orthorhombic YScCr2B8 in Pmc21, no. 26 by r²SCAN (remark: metallic, and in good metals electrons carry most of the heat) => bulk over shear modulus 0.99, longitudinal sound speed 10.2 km/s, transverse sound speed 6.67 km/s, mean sound speed 7.31 km/s, Debye temperature 1030 K, minimum lattice thermal conductivity 2.9 W/(m K)
baddeleyite (ZrO2), Hf–La complex (Hf_Zr–La_Zr) by r²SCAN => transition level above valence band (0/-1) 0.19 eV
NiAs-type MgTe, N on the Te site (N_Te) by r²SCAN+rVV10 with HSE06 band edges (remark: further charges may be stable) => unpaired electrons (charge 0) 1, unpaired electrons (charge -1) 0.00
PbFe2Cl6 in P-31m, on the lattice of PbMn2Cl6 by PBEsol+SOC => density of states within about 0.2 eV of the Fermi level 1.111 states/eV per atom, largest spin moment on one atom 3.510 μB, largest orbital moment on one atom, in size 0.144 μB